DFT results

With DFT-r2SCAN, we obtain for Tl2Ca3O6 (Pbam) an electron density of states mass of 0.35 m_e, an effective density of conduction states at 300 K of 5.2e+18 per cm³, a distance to the next conduction band of 0.68 eV, a hole mass of 1.4 m_e, a hole density of states mass of 1.7 m_e and an effective density of valence states at 300 K of 5.7e+19 per cm³.